Calculated properties

We ran DFT-r2SCAN on La2Cu [Cmcm, orthorhombic] and found that its E_hull is 71 meV per atom, its cohesive energy is 3.96 eV/atom, its DOS at the Fermi level is 1.19 per eV per atom, its unrenormalized Sommerfeld coefficient γ0 is 8.43 mJ/(mol K²) and its crystallographic density Dx is 6.63 g/cm³.

When Cr3MnNi12 [P4/mmm, tetragonal] is calculated with DFT-r2SCAN, the E_hull is 23 meV per atom, the cohesive energy is 4.37 eV/atom, the DOS at the Fermi level is 1.04 per eV per atom, the unrenormalized Sommerfeld coefficient γ0 is 39.4 mJ/(mol K²) and the crystallographic density Dx is 8.62 g/cm³.

We ran DFT-r2SCAN on V6RuGa [Pm-3] and found that its E_hull is 26 meV per atom, its cohesive energy is 4.93 eV/atom, its DOS at the Fermi level is 0.83 per eV per atom, its unrenormalized Sommerfeld coefficient γ0 is 15.68 mJ/(mol K²) and its crystallographic density Dx is 7.42 g/cm³.

When Sc5Co2Ni [I4/mcm, tetragonal] is calculated with DFT-r2SCAN, the E_hull is 75 meV per atom, the cohesive energy is 4.48 eV/atom, the DOS at the Fermi level is 0.66 per eV per atom, the unrenormalized Sommerfeld coefficient γ0 is 12.48 mJ/(mol K²) and the crystallographic density Dx is 4.58 g/cm³.